First-principles data

Compound & Symmetry & Method & Remark & Result \\
\hline
SnSi5 & P3m1 & r2SCAN & - & conventional cell volume (6 atoms) 133.9 Å³; volume per atom 22.32 Å³ \\
Bi$_{4}$S$_{3}$Te$_{3}$ & Cm, No. 8 & r2SCAN+D3(BJ) & - & unit cell volume 604.9 Å³; number of formula units Z 2 \\
In$_{11}$Ti$_{5}$ & P4mm, No. 99 & r2SCAN & - & unit-cell volume 328.1 Å³; number of formula units Z 1 \\
FeNi2O4 & Fd-3m & PBE & doubtful: a missing or small moment may come from starting with too little spin, or none & unit cell volume (Z = 8) 533.6 Å³ \\
NaHfReH6 & F-43m & r2SCAN & - & cell volume V 302.0 Å³; number of formula units Z 4 \\
Ti$_{2}$BC & Amm2, No. 38 & r2SCAN & - & unit cell volume 78.57 Å³; number of formula units Z 2; volume per atom 9.822 Å³ \\
Mo2Sb3 & R-3c & MACE-MPA-0 (machine-learned potential) & - & conventional cell volume (hexagonal axes) 683.7 Å³; number of atoms in the cell 30 \\
PtNb$_{2}$ & I4/mcm, No. 140 & r2SCAN+SOC & - & unit-cell volume (Z = 4) 212.3 Å³ \\
Na$_{4}$P$_{2}$O$_{7}$ & P1, No. 1 & r2SCAN & - & conventional cell volume 170.4 Å³; number of formula units Z 1; volume per atom 13.11 Å³ \\
CeP$_{5}$ & P2$_{1}$/m, No. 11 & BEEF-vdW & doubtful & unit cell volume 245.1 Å³; number of formula units Z 2 \\
Co$_{3}$Li$_{6}$I$_{14}$ & P$\bar{1}$, No. 2 & r2SCAN+rVV10 & - & unit cell volume 672.8 Å³; number of atoms in the cell 23 \\
Al$_{5}$Ni$_{2}$RhCo$_{2}$ & Amm2, No. 38 & PBEsol & - & unit-cell volume 237.7 Å³; number of formula units Z 2 \\
CuAuCs$_{2}$O$_{2}$ & C2/m, No. 12 & PBE+U+D4 & - & cell volume V (Z = 2) 340.1 Å³ \\
Pd$_{2}$Mn & Cmcm, No. 63 & HSE06 & not the ground state & unit cell volume 185.0 Å³; number of atoms in the cell 12 \\
Mg4Ga2N & I41/amd & r2SCAN & - & conventional cell volume (28 atoms) 451.4 Å³ \\
AuCuCs$_{2}$Cl$_{6}$ & I4/mmm, No. 139 & HSEsol & - & unit cell volume (Z = 2) 558.8 Å³; volume per atom 27.94 Å³ \\